Simulation summary

With r²SCAN, we obtain for Zr2TaC2 (space group C2/c) a lowest plasma frequency of any direction of 3.03 eV, a highest plasma frequency of any direction of 4.34 eV, a plasma frequency along a of 3.50 eV, a plasma frequency along b of 3.58 eV, a plasma frequency along c of 3.58 eV and a root-mean-square Fermi velocity of 4.94 10⁵ m/s.